Computed values

Pb5SeS4 (I4/m) by DFT-r2SCAN => volume 27.2 Å³/atom